ScHf$_2$AlC in P4/mmm by DFT-r2SCAN → unit cell volume (5 atoms) 88.35 Å³
MoReS$_2$Te$_2$ in Cm by PBE+D3(BJ) → unit cell volume 238.1 Å³, number of formula units Z 2
InFeTa$_2$O$_8$ in Cm by MACE-MPA-0 (machine-learned potential) → unit cell volume (24 atoms) 336.4 Å³
antiperovskite Li3OBr in Pm-3m by r2SCAN+rVV10 → unit cell volume (5 atoms) 61.00 Å³
RbZn2BO3F2 in R32 by DFT-r2SCAN → unit cell volume (hexagonal axes, 27 atoms) 433.6 Å³, volume per atom 16.06 Å³
K$_2$W$_3$O$_9$ in P$\bar{3}$m1 by PET-OMAD-S (machine-learned potential) → unit cell volume 175.5 Å³, number of formula units Z 1, volume per atom 12.54 Å³
AgNiVO$_4$ in P4$_1$22 by DFT-r2SCAN → unit cell volume 316.7 Å³, number of formula units Z 4
InAlO$_3$ in P6$_3$/mmc by DFT-PBEsol → unit cell volume 109.5 Å³, number of formula units Z 2